DFT-r2SCAN gives Ni5AlP2 (space group Immm) an interband ε_2 at 0.5 eV of 73, an interband ε_2 at 0.75 eV of 45, an interband ε_2 at 1 eV of 37, an interband ε_2 at 1.25 eV of 27, an interband ε_2 at 1.5 eV of 20 and an interband ε_2 at 2 eV of 11.

DFT-r2SCAN predicts that RbBa4F10 (space group I4/mmm) has a mean Rb Bader volume of 25.5 Å³, a mean Ba Bader volume of 24.2 Å³ and a mean F Bader volume of 17.0 Å³.

DFT-r2SCAN predicts that ScIrTe3 (space group Pca21) has a calculated density of 7.99 g/cc, an E_hull (compound itself excluded from the hull) of 224 meV/atom, a cohesive energy (E_coh) of 4.25 eV atom⁻¹ and a DOS at the Fermi level of 0.04 per eV per atom.

r²SCAN shifted to the HSE06 gap gives K2Zn3SnP4 (space group Cm) a RI (long-wavelength limit) of 2.84, an optical permittivity ε_opt of 8.09, a real refractive index (589 nm) of 3.11, a birefringence in the long-wavelength limit of 0.311, an optical anisotropy Δn (589 nm) of 0.364 and an E_onset (direct absorption, α = 1/μm) of 1.71 eV.

HSE06+BSE gives KHCl2 (space group P21/m) a binding energy E_bind of the lowest momentum-direct exciton of 1.233 eV, a lowest dipole-allowed exciton energy of 5.574 eV and a n at 589 nm including e–h interaction of 1.705.

r²SCAN+rVV10 with HSE06 band edges gives Cr(110) on Y2O3(110) (bixbyite structure) a Schottky barrier to the conduction band of 1.46 eV.

DFT-r2SCAN gives AuAlSn (space group C2/m) a (ρλ)_max (worst transport axis) of 20.5 ×10⁻¹⁶ Ω m².

r²SCAN+U gives CrMoF5 (space group P21/c) an energy above hull (E_hull) of 138 meV/atom and a calculated density of 3.92 g/cc.

DFT-r2SCAN gives FeNiRuAl (space group F-43m) an interband ε_2 at 3 eV of 20 and an interband ε_2 at 5 eV of 7.4.

DFT-HSE06 predicts that Cs3GaP2 (space group P21/c) has a theoretical band-gap energy of 1.80 eV.

r²SCAN+U gives Ba2TiVO6 (space group I4/mmm) a modulus of elasticity in shear of 113 GPa, an E of 276 GPa, a Poisson ratio (ν) of 0.22, a calculated density of 6.18 g/cc, a bulk modulus of 164 GPa and a universal anisotropy index A^U of 0.08.

r²SCAN, an upper bound gives ZnMnO2 (space group Pmn21) an E_nonpolar − E_polar of 35.3 meV/atom and a ferroelectric switching barrier of 36.5 meV/atom.

HSE06 + SOC gives hole transport in zircon-type YAsO4 a max. power factor/τ (T = 300 K) of 25 ×10¹⁰ W/(m K² s), a max. power factor/τ (T = 600 K) of 51 ×10¹⁰ W/(m K² s) and a max. power factor/τ (T = 900 K) of 60 ×10¹⁰ W/(m K² s).

r²SCAN+rVV10 predicts that Tl2CuBr4 (space group P4/mmm) has a total magnetic moment per atom of 0.00 μ_B/atom.

r²SCAN+rVV10 predicts that Nb (100)/ML GaSe (remark: the sheet didn't stay whole) has a work per unit area to rigidly separate the interface of 5.23 J m⁻², an interlayer distance of 1.61 Å, a contact work function of 3.68 eV and a vacuum level shift on adding the 2D layer of 1.30 eV.

r²SCAN+rVV10 predicts that C22H34MnN6O12 (space group P-1) has an energy above hull (E_hull) of 138 meV/atom, a cohesive energy (E_coh) of 4.69 eV atom⁻¹ and a calculated density of 1.62 g/cc.

DFT-PBEsol gives WPtCu (space group I4mm) a cell volume per atom of 13.9 Å^3/atom.

DFT-r2SCAN gives Zr2S (space group P63/mmc) a total magnetic moment per atom of 0.00 μ_B/atom.

r²SCAN+rVV10 shifted to the HSE06 gap gives TlCaSCl (space group R3m) an E_onset (direct absorption, α = 1/μm) of 3.96 eV, a theoretical optical absorption onset relative to E_g of 0.69 eV, an E_onset (direct absorption, α = 10/μm) of 4.02 eV, an absorption coefficient at 589 nm from direct transitions of 0.00 per μm and an ideal solar conversion efficiency of a 0.5 micron thick PV cell without phonon-assisted absorption of 0.1 %.

r²SCAN shifted to the HSE06 gap gives Cu6OF11 (space group P1) a theoretical optical absorption onset relative to E_g of 0.22 eV, an E_onset (direct absorption, α = 10/μm) of 2.29 eV, an absorption coefficient at 589 nm from direct transitions of 0.00 per μm and an ideal solar conversion efficiency of a 0.5 micron thick PV cell without phonon-assisted absorption of 16.7 %.

r²SCAN with HSE06 band edges predicts that ZrNi2Si2 on SiGe(001) (remark: this method failed its lab check) has a Schottky barrier to the conduction band of 0.69 eV and a Schottky barrier to the valence band of 0.35 eV.

DFT-r2SCAN gives La4NiIn12 (space group Im-3m) a reflectivity for light of wavelength 450 nm of 64 %, a reflectivity for light of wavelength 550 nm of 69 %, a reflectivity for light of wavelength 633 nm of 69 % and a reflectivity for light of wavelength 650 nm of 69 %.

DFT-r2SCAN gives Li4Hg4In3 (space group P2/m) a Drude plasma frequency of 5.89 eV, a √⟨v_F²⟩ of 9.37 ×10⁵ m/s, a ρ_0λ product of 14.2 ×10⁻¹⁶ Ω m², an ω_p,min of 5.37 eV, a highest plasma frequency ω_p in any direction of 6.27 eV and a resistivity–mean free path product along the best axis of 12.7 ×10⁻¹⁶ Ω m².

r²SCAN + SOC predicts that electron carriers in vacancy-ordered double perovskite Cs2ZrCl6 has a max. power factor/τ (T = 300 K) of 20 ×10¹⁰ W/(m K² s), a max. power factor/τ (T = 600 K) of 23 ×10¹⁰ W/(m K² s) and a max. power factor/τ (T = 900 K) of 22 ×10¹⁰ W/(m K² s).